Calculated properties

A substitutional Zr impurity at the Si site in amorphous Si-N-O (40 at.% N and 20 at.% O, balance Si) (site-averaged) was studied in HSE06 (remark: this method missed its lab check in oxides; a learned potential made the glass; often inside a band), where its vertical level above valence band (charge 0 to -1) equals 4.87 eV and its vertical level below conduction band (charge 0 to -1) equals -0.17 eV.
Within HSE06, Gd on Al's site in amorphous AlN (mean over sites) (remark: this method missed its lab check in oxides; a learned potential made the glass; only 3 of 6 sites gave a value) is found to have a vertical level above valence band (charge +1 to 0) of 1.10 eV and a vertical level below conduction band (charge +1 to 0) of 2.42 eV.
Within HSE06, an O interstitial in amorphous O-Ti (33.3 at.% Ti, balance O) (site-averaged) (remark: this method missed its lab check; a learned potential made the glass) is found to have a vertical level above valence band (charge +1 to 0) of 3.37 eV, a vertical level below conduction band (charge +1 to 0) of 0.88 eV, a vertical level above valence band (charge 0 to +1) of 0.20 eV, a vertical level below conduction band (charge 0 to +1) of 4.04 eV, a vertical level above valence band (charge -1 to -2) of 3.21 eV and a vertical level below conduction band (charge -1 to -2) of 1.04 eV.
Within HSE06, the C interstitial in amorphous O-In-Ga-Zn (14.3 at.% In, 14.3 at.% Ga and 14.3 at.% Zn, balance O) (site-averaged) (remark: this method missed its lab check; a learned potential made the glass; only 3 of 6 sites gave a value; often inside a band) is found to have a vertical level above valence band (charge +2 to +3) of -0.55 eV and a vertical level below conduction band (charge +2 to +3) of 3.15 eV.
A substitutional Cr impurity at the Si site in amorphous O-Hf-Si (16.7 at.% Hf and 16.7 at.% Si, balance O) (site-averaged) was studied in HSE06 (remark: this method missed its lab check; a learned potential made the glass), where its vertical level above valence band (charge -1 to 0) equals 1.17 eV, its vertical level below conduction band (charge -1 to 0) equals 4.77 eV, its vertical level above valence band (charge -2 to -1) equals 2.68 eV and its vertical level below conduction band (charge -2 to -1) equals 3.26 eV.
Within HSE06, a substitutional Au impurity at the Hf site in amorphous O-Hf (33.3 at.% Hf, balance O) (site-averaged) (remark: this method missed its lab check; a learned potential made the glass) is found to have a vertical level above valence band (charge 0 to -1) of 2.41 eV, a vertical level below conduction band (charge 0 to -1) of 3.22 eV, a vertical level above valence band (charge -1 to -2) of 4.52 eV, a vertical level below conduction band (charge -1 to -2) of 1.10 eV, a vertical level above valence band (charge -2 to -1) of 1.50 eV and a vertical level below conduction band (charge -2 to -1) of 4.12 eV.